[Boltzmann equation in r2SCAN] Hf3GeO8 (space group P-43m): relative coherence contribution to the lattice thermal conductivity at 300 K (BTE, r2SCAN) = 5.79 %, lattice thermal conductivity anisotropy ratio κ_max/κ_min at 300 K (BTE, r2SCAN) = 1.00, κ_lat along the lowest-conductivity axis (T = 300 K, BTE, r²SCAN) = 6.83 W/mK, r2SCAN BTE mode-averaged phonon linewidth normalized by frequency at 300 K = 2.16 %, average κ_L at 300 K (BTE, r2SCAN) = 6.83 W/mK, mean phonon thermal conductivity κ_ph at 300 K and 20 nm grain size calculated with the r2SCAN functional = 3.03 W/mK
[Boltzmann equation in r2SCAN] SnCdAg2Te4 (space group I-42m): relative coherence contribution to the lattice thermal conductivity at 300 K (BTE, r2SCAN) = 6.98 %, lattice thermal conductivity anisotropy ratio κ_max/κ_min at 300 K (BTE, r2SCAN) = 1.15, κ_lat along the lowest-conductivity axis (T = 300 K, BTE, r²SCAN) = 1.16 W/mK, r2SCAN BTE mode-averaged phonon linewidth normalized by frequency at 300 K = 5.51 %, average κ_L at 300 K (BTE, r2SCAN) = 1.28 W/mK
[Boltzmann equation in r2SCAN+rVV10] ZnLuKTe3 (space group Cmcm): relative coherence contribution to the lattice thermal conductivity at 300 K (BTE, r2SCAN) = 7.29 %, lattice thermal conductivity anisotropy ratio κ_max/κ_min at 300 K (BTE, r2SCAN) = 5.29, κ_lat along the lowest-conductivity axis (T = 300 K, BTE, r²SCAN) = 0.45 W/mK, r2SCAN BTE mode-averaged phonon linewidth normalized by frequency at 300 K = 2.35 %, average κ_L at 300 K (BTE, r2SCAN) = 1.40 W/mK
[Boltzmann equation in r2SCAN+D4] Ge5Te6 (space group R-3m): relative coherence contribution to the lattice thermal conductivity at 300 K (BTE, r2SCAN) = 16.69 %, average frequency-normalised phonon broadening at 300 K from r2SCAN including dispersion interactions = 2.7 %
[Boltzmann equation in r2SCAN] BeAl2S4 (space group I-42m): relative coherence contribution to the lattice thermal conductivity at 300 K (BTE, r2SCAN) = 0.37 %, lattice thermal conductivity anisotropy ratio κ_max/κ_min at 300 K (BTE, r2SCAN) = 1.06, κ_lat along the lowest-conductivity axis (T = 300 K, BTE, r²SCAN) = 26.93 W/mK, r2SCAN BTE mode-averaged phonon linewidth normalized by frequency at 300 K = 0.52 %, average κ_L at 300 K (BTE, r2SCAN) = 27.43 W/mK
[Boltzmann equation in r2SCAN] In2CaO4 (space group Fd-3m): relative coherence contribution to the lattice thermal conductivity at 300 K (BTE, r2SCAN) = 3.94 %, lattice thermal conductivity anisotropy ratio κ_max/κ_min at 300 K (BTE, r2SCAN) = 1.00, κ_lat along the lowest-conductivity axis (T = 300 K, BTE, r²SCAN) = 14.71 W/mK, mean relative phonon linewidth at 300 K (r2SCAN) = 1.6 %, average κ_L at 300 K (BTE, r2SCAN) = 14.71 W/mK